Calculated properties

Q: What does r2SCAN+rVV10 with HSE06 band edges give for Te vacancy in Sn2As2Te5 (P-3m1) (site 2d at 1/3 2/3 0.42, in the growth that favours it most) (remark: further charges may be stable)?
A: The formation energy E_f of the defect with charge +2 for a Fermi level at the top of the valence band is 1.02 eV, the formation energy E_f of the defect with charge +1 for a Fermi level at the top of the valence band is 1.21 eV and the formation energy E_f of the defect with charge 0 for a Fermi level at the top of the valence band is 1.18 eV.